r²SCAN + spin-orbit coupling gives K2LiSbS4 in I-42m a spin-orbit-induced spin splitting in the valence band of 0.00 meV and a conduction band spin-splitting energy of 0.00 meV.
r²SCAN + spin-orbit coupling predicts that K3La3TiS8 in R-3m has a spin-orbit-induced spin splitting in the valence band of 0.00 meV, a spin-splitting parameter α of the valence band of 0.00 eV Å, a conduction band spin-splitting energy of 0.00 meV and a conduction-band spin-splitting coefficient α of 0.00 eV Å.
r²SCAN + spin-orbit coupling gives C38H34N6O2 in P-1 a spin-orbit-induced spin splitting in the valence band of 0.00 meV, a spin-splitting parameter α of the valence band of 0.00 eV Å, a conduction band spin-splitting energy of 0.00 meV and a conduction-band spin-splitting coefficient α of 0.00 eV Å.
r²SCAN + spin-orbit coupling gives NaMg4As3 in R-3m a spin-orbit-induced spin splitting in the valence band of 0.00 meV, a spin-splitting parameter α of the valence band of 0.00 eV Å, a conduction band spin-splitting energy of 0.00 meV and a conduction-band spin-splitting coefficient α of 0.00 eV Å.
r²SCAN + spin-orbit coupling predicts that PdC10N2H10Cl2 in P-1 has a spin-orbit-induced spin splitting in the valence band of 0.00 meV, a spin-splitting parameter α of the valence band of 0.00 eV Å, a conduction band spin-splitting energy of 0.00 meV and a conduction-band spin-splitting coefficient α of 0.00 eV Å.
r²SCAN + spin-orbit coupling predicts that Fr2AgBi in Cmcm has a spin-orbit-induced spin splitting in the valence band of 0.00 meV, a spin-splitting parameter α of the valence band of 0.00 eV Å, a conduction band spin-splitting energy of 0.00 meV and a conduction-band spin-splitting coefficient α of 0.00 eV Å.
r²SCAN + spin-orbit coupling gives HgBrF5 in C2/c a spin-orbit-induced spin splitting in the valence band of 0.00 meV, a spin-splitting parameter α of the valence band of 0.00 eV Å, a conduction band spin-splitting energy of 0.00 meV and a conduction-band spin-splitting coefficient α of 0.00 eV Å.
r²SCAN + spin-orbit coupling predicts that Rb2Li2CeSe4 in C2/m has a spin-orbit-induced spin splitting in the valence band of 0.00 meV, a spin-splitting parameter α of the valence band of 0.00 eV Å, a conduction band spin-splitting energy of 0.00 meV and a conduction-band spin-splitting coefficient α of 0.00 eV Å.